L12 MnNi₃ (No. 221) by HSE06 => theoretical band gap 0.00 eV [experiment: band gap 0 eV (ordered fcc, metallic, no gap)]
TaNbPt₂S₆Se₂ (No. 8), -3% equibiaxial strain in (001) by HSE06+D3(BJ) => theoretical band gap 0.00 eV